Computed values

- YZnGa (Imm2): GGA-PBEsol formation energy -0.60 eV/atom
- Ba3RhAu (P21/m): r²SCAN formation energy -0.42 eV/atom
- Sr3Mn2O5Cl2 (I4/mmm): r2SCAN+U formation energy -2.67 eV/atom
- BeZn2Se2Te (P3m1): SCAN (remark: doubtful: it includes the strain energy of another functional's geometry) formation energy -0.67 eV/atom
- Cs2CaSnO4 (P-1), P-1 order: HSE formation energy -1.82 eV/atom
- PbLaAlS4 (P21/m): PET-MAD-S 1.6 (machine-learned potential) formation energy -1.54 eV/atom
- Sc3Co2Al (P4/mmm): r²SCAN formation energy -0.39 eV/atom
- HfNbIn (I4mm): r²SCAN formation energy -0.09 eV/atom
- Ba4AgSbTe2 (P4/mmm): r2SCAN+rVV10 formation energy -1.37 eV/atom
- SrCa3SiGeO8 (C2): r²SCAN formation energy -3.02 eV/atom
- HoNiB4 (I4/mmm): r²SCAN formation energy -0.65 eV/atom
- Pd2PtSe6 (C2/m): r2SCAN+rVV10 formation energy -0.33 eV/atom
- Y3VO6 (Cmc21): r2SCAN+U formation energy -3.55 eV/atom
- Li3GaGe2 (Cmcm): rev-vdW-DF2 formation energy -0.28 eV/atom
- Hg3BrF (Imm2): r2SCAN+rVV10 formation energy -0.65 eV/atom
- ordered ZnS0.25Se0.75 (P3m1): LDA (remark: doubtful: it includes the strain energy of another functional's geometry) formation energy -0.71 eV/atom
- PbCo2(HPO3)3 (Cm): r2SCAN+U formation energy -1.71 eV/atom
- Zn3AlSb3 (C2/m): r2SCAN+rVV10 formation energy -0.07 eV/atom
- CsAgZrTe3 (P21/m): r2SCAN+rVV10 formation energy -0.97 eV/atom
- kalsilite (KAlSiO4) (P63): r²SCAN formation energy -3.02 eV/atom; vs measured: formation enthalpy -3.1308 eV/atom (kalsilite, 298 K)
- MnNi4Ga3 (R-3m): r²SCAN formation energy -0.37 eV/atom
- Cs3Sc2As3 (P21/m): r2SCAN+rVV10 formation energy -1.04 eV/atom
- Ba3Ir2Zn7 (I4/mmm): r²SCAN formation energy -0.31 eV/atom
- Sc2Fe2Co15 (R-3m): r²SCAN formation energy -0.09 eV/atom